Simulation summary

PBE+D3(BJ) gives cubic lanthanum aluminum oxide a conventional cell volume of 54.48 Å³ and a number of atoms in the cell of 5.

GAM gives orthorhombic In3AlNP3 (Amm2) a volume of the conventional unit cell of 353.6 Å³ and a number of atoms in the cell of 16.

r²SCAN gives tetragonal Ta5W4 (I4/mmm) a unit cell volume of 305.6 Å³ and a number of formula units Z of 2.

r²SCAN gives tetragonal Mn2CoZn (P4mm) a unit cell volume of 53.83 Å³ and a number of atoms in the cell of 4.

HSE predicts that tetragonal Zr4Pd5In (P4/mmm) has a volume of the unit cell of 185.2 Å³ and a number of atoms in the cell of 10.

MS-PBEl gives hexagonal WVC2 (P-6) a volume of the unit cell of 127.8 Å³ and a number of atoms in the cell of 12.

r2SCAN+D3(BJ) predicts that cubic trimagnesium diphosphide (Pn-3m) has a cell volume of 211.3 Å³ and a number of atoms in the cell of 10.

GGA-PBE predicts that rock-salt tin monotelluride (Fm-3m) has a unit cell volume (8 atoms) of 261.3 Å³ and a volume per atom of 32.66 Å³.

GGA-PBE gives orthorhombic Sr2OF2 (Cmmm) a unit cell volume (Z = 2) of 178.8 Å³ and a volume per atom of 17.88 Å³.

r²SCAN gives monoclinic Ba2InTe4 (P2_1/m) a cell volume (Z = 2) of 543.7 Å³.

PET-OMAD-S (machine-learned potential) gives tetragonal LaAu2Si2 (I4/mmm) a volume of the conventional unit cell (Z = 2) of 190.3 Å³.

r2SCAN+rVV10 predicts that monoclinic MgPdIn (Pm) has a cell volume V (6 atoms) of 122.6 Å³ and a volume per atom of 20.44 Å³.